First-principles data

Compound, Space group, Theory, Electronic permittivity by independent particles on HSE06's bands, Absorption coefficient at 193 nm on HSE06's bands [per μm]
CdHgMg2S4, I-42m, HSE06 with independent particles, 4.71, 58.86